Computed values

With PBEsol, we obtain for barium digermanide [P6/mmm] a conventional cell volume of 81.60 Å³, a number of formula units Z of 1 and a volume per atom of 27.20 Å³. Calculations on monoclinic Gd2O3 [C2/m] with r²SCAN+rVV10 yield a volume of the unit cell of 429.3 Å³ and a number of atoms in the cell of 30. With PBEsol, we obtain for IrNi4Zn5 [P4/mmm] a unit cell volume of 119.1 Å³, a number of formula units Z of 1 and a volume per atom of 11.91 Å³. With PBEsol, we obtain for PbSnSSe [Pmm2] a unit-cell volume (Z = 1) of 105.6 Å³ and a volume per atom of 26.41 Å³. With r2SCAN, we obtain for barium metasilicate [P1̄] a volume of the conventional unit cell (30 atoms) of 486.9 Å³. Calculations on Tm₆Ni₂Sn [Immm] with r2SCAN yield a cell volume V (Z = 4) of 862.2 Å³. With r2SCAN, we obtain for AgRuSbO₆ [C2/c] a unit-cell volume of 448.6 Å³ and a number of formula units Z of 4. With PBEsol, we obtain for scandium aluminate [I4/mcm] a conventional cell volume of 186.8 Å³, a number of formula units Z of 4 and a volume per atom of 9.339 Å³. Calculations on Sr₂Rh₃Ga [P6₃/mmc] with r2SCAN yield a unit cell volume of 231.4 Å³ and a number of atoms in the cell of 12. With PBE, we obtain for LuScSi₂O₇ [C2] a conventional cell volume (22 atoms) of 272.0 Å³. With PET-OMat-S+D3(BJ) (machine-learned potential), we obtain for In₂Al₃As₃Sb₂ [I4̄m2] a volume of the conventional unit cell of 550.8 Å³ and a number of atoms in the cell of 20. Calculations on TaRu₂Pt [I4̄m2] with PBEsol yield a unit-cell volume of 116.9 Å³ and a number of formula units Z of 2. With r2SCAN, we obtain for beta-potassium chromate a cell volume V (28 atoms) of 462.6 Å³ and a volume per atom of 16.52 Å³. Calculations on MnNbO4 [I-4m2] with r²SCAN+U yield a unit cell volume (12 atoms) of 148.1 Å³. Calculations on V₂PdC [R3m] with r2SCAN yield a unit-cell volume (hexagonal axes) of 140.7 Å³ and a number of atoms in the cell of 12. With r2SCAN, we obtain for tungsten trioxide [I4/mcm] a cell volume V (Z = 4) of 213.4 Å³.